rSCAN predicts that a (001)-oriented InVO4-V surface (9.8-Å-thick slab) has a calculated Eg^dir of 2.254 eV. HSE06+D3 predicts that a two-dimensional (2D) nanosheet of rhombohedral Sn2PtS6 (space group R-3) (thickness 1 layer) has a calculated Eg^dir of 3.114 eV. B1WC predicts that FrKNaSb (space group P-3m1) (on the lattice of FrRbNaSb) has a calculated Eg^dir of 0.919 eV. DFT (r2SCAN) predicts that rhombohedral Li3MoS3F3 (space group R3) has a calculated Eg^dir of 1.092 eV. RS-DDH predicts that orthorhombic SnS (space group Pnma) (uniaxial [001] strain of +2.4%) has a calculated Eg^dir of 0.997 eV. Experimentally, unstrained SnS (orthorhombic, Pnma) has a smallest direct gap of 1.3 eV (bulk). DFT (r2SCAN) gives LuGaAl2O6 (space group R3m) a calculated Eg^dir of 3.511 eV. r²SCAN0 gives orthorhombic CH3Cl (space group Cmc21) (pressurized to 3 GPa) a calculated Eg^dir of 8.519 eV. HISS gives orthorhombic Li3PSe4 (space group Pmn21) a calculated Eg^dir of 3.411 eV and an orientationally averaged effective hole mass (harmonic average) of 1.070 m_e. hybrid DFT (HSE06) gives Al2SnSe (space group I-42d) (at 4 GPa) a calculated Eg^dir of 1.846 eV. LC-ωPBE predicts that rhombohedral Sc2Al3BN6 (space group R3) ((0001) biaxial strain, ε∥ = +3%, ε⊥ = 0) has a calculated Eg^dir of 9.789 eV. GW (G0W0 from PBEsol) predicts that monoclinic C2H5N3O3 (space group Cc) has a calculated Eg^dir of 6.231 eV. hybrid DFT (HSE06) predicts that trigonal CdZn2S3 (space group P3m1) has a calculated Eg^dir of 2.450 eV.